DFT results

| crystal | symmetry | theory | theoretical lowest direct bandgap [eV] |
|---|---|---|---|
| RbKRhF6 | #156 | DFT-HSE06 | 2.38 |